First-principles data

Calculations on α-Cd3P2 (P42/nmc, #137) with r2SCAN-L yield a unit cell volume (40 atoms) of 962.8 Å³ and a volume per atom of 24.07 Å³.

Calculations on ordered Bi2Se0.5S2.5 (P21/m, #11) with PET-OMat-S+D3(BJ) (machine-learned potential) yield a cell volume V of 493.4 Å³, a number of atoms in the cell of 20 and a volume per atom of 24.67 Å³.

With PET-MAD-S 1.6 (machine-learned potential), we obtain for Al4Sb3P (P-43m, #215) a unit cell volume of 216.2 Å³ and a number of formula units Z of 1.

With PBEsol, we obtain for Li2SiO3 (Cmc21, #36) a unit cell volume (24 atoms) of 235.9 Å³.